Computed values

Rb₄Np₃PuO₁₂ [Fmmm, #69]
functional: DFT-r2SCAN
shortest Np–O bond length: 2.03 Å
shortest Pu–O bond length: 2.14 Å
shortest Rb–O bond length: 3.05 Å

C₁₂H₄Cl₄O₂ [P1̄, #2]
functional: r2SCAN+rVV10
shortest C–H bond length: 1.08 Å
shortest C–O bond length: 1.22 Å
d_NN(C–C): 1.35 Å
shortest C–Cl bond length: 1.71 Å

C5H5Ag2Cl2NS [P21/c]
functional: r2SCAN+rVV10
shortest Ag–Cl bond length: 2.48 Å

Na2LiCe3S6 [C2/m]
functional: DFT-r2SCAN
shortest Ce–S bond length: 2.85 Å
shortest Li–S bond length: 2.90 Å
shortest Na–S bond length: 2.94 Å

C₁₆H₁₂FeN₈ [C2/c, #15]
functional: r2SCAN+rVV10
shortest C–H bond length: 1.08 Å
shortest C–N bond length: 1.16 Å
d_NN(C–C): 1.38 Å
shortest Fe–N bond length: 1.92 Å

Ca₂Mg₃Cu [P6₃/mmc, #194]
functional: DFT-r2SCAN
shortest Mg–Cu bond length: 2.90 Å
shortest Ca–Mg bond length: 3.41 Å

Nd2Cu2O5 [Pbam]
functional: r2SCAN+U
shortest Cu–O bond length: 1.90 Å
shortest Nd–O bond length: 2.46 Å

Sc₄Mn₃Al₁₆ [P4/mmm, #123]
functional: DFT-r2SCAN
shortest Mn–Al bond length: 2.35 Å
d_NN(Al–Al): 2.62 Å
shortest Sc–Al bond length: 2.94 Å

C₁₀H₁₃Br₂N [Fdd2, #43]
functional: r2SCAN+rVV10
shortest C–H bond length: 1.08 Å
shortest C–N bond length: 1.38 Å
shortest C–Br bond length: 1.97 Å

Mn₂Pd₉Ga [P4/mmm, #123]
functional: DFT-r2SCAN
shortest Pd–Ga bond length: 2.73 Å
d_NN(Pd–Pd): 2.73 Å
shortest Mn–Pd bond length: 2.75 Å

Ca₃RhAg [Fmmm, #69]
functional: DFT-r2SCAN
d_NN(Ag–Ag): 2.66 Å
shortest Ca–Rh bond length: 2.86 Å

AgSeF₆ [Fm3̄m, #225]
functional: DFT-r2SCAN
shortest Se–F bond length: 1.86 Å
shortest Ag–F bond length: 2.28 Å

Ca₃Zn₈Ga₃ [Immm, #71]
functional: DFT-r2SCAN
shortest Zn–Ga bond length: 2.56 Å
d_NN(Zn–Zn): 2.57 Å
shortest Ca–Zn bond length: 3.06 Å

C₂H₇GdO₈S [P1̄, #2]
functional: r2SCAN+rVV10
shortest H–O bond length: 0.98 Å
shortest H–C bond length: 1.08 Å
shortest C–O bond length: 1.26 Å
shortest O–S bond length: 1.47 Å
shortest Gd–O bond length: 2.36 Å

Pt₉AgZn₂ [P4/mmm, #123]
functional: DFT-r2SCAN
shortest Pt–Zn bond length: 2.73 Å
d_NN(Pt–Pt): 2.74 Å
shortest Pt–Ag bond length: 2.78 Å

EuZn₂As₂ [P3̄m1, #164]
functional: DFT-r2SCAN
shortest Zn–As bond length: 2.53 Å
shortest Eu–As bond length: 3.07 Å

Ba₂AgO₂Br [R3̄m, #166]
functional: r2SCAN+rVV10
shortest Ag–O bond length: 2.02 Å
shortest Ba–O bond length: 2.55 Å
shortest Ba–Br bond length: 3.42 Å

Cs₂FeSe₂ [Ibam, #72]
functional: r2SCAN+rVV10
shortest Fe–Se bond length: 2.48 Å
shortest Cs–Se bond length: 3.52 Å

NiSnF₄ [P1̄, #2]
functional: r2SCAN+U
shortest Ni–F bond length: 1.99 Å
shortest Sn–F bond length: 2.10 Å

Ir₂WAl [P4/mmm, #123]
functional: DFT-r2SCAN
shortest Ir–Al bond length: 2.58 Å
shortest Ir–W bond length: 2.75 Å

CsRb₄KSb₂ [P6̄m2, #187]
functional: r2SCAN+rVV10
shortest Cs–Sb bond length: 3.66 Å
shortest K–Sb bond length: 3.66 Å
d_NN(Rb–Rb): 3.66 Å
shortest Rb–Sb bond length: 3.69 Å

CsTl₂InF₆ [R3̄m, #166]
functional: DFT-r2SCAN
shortest In–F bond length: 2.09 Å
shortest Tl–F bond length: 2.64 Å
shortest Cs–F bond length: 2.97 Å

Ta₃Ru₄Ga [P4/mmm, #123]
functional: DFT-r2SCAN
shortest Ru–Ga bond length: 2.67 Å
shortest Ta–Ru bond length: 2.67 Å

ordered Mg₀.₅Zn₁.₅Pd [C2/c, #15]
functional: DFT-r2SCAN
d_NN(Zn–Zn): 2.52 Å
shortest Pd–Zn bond length: 2.62 Å
shortest Mg–Zn bond length: 2.65 Å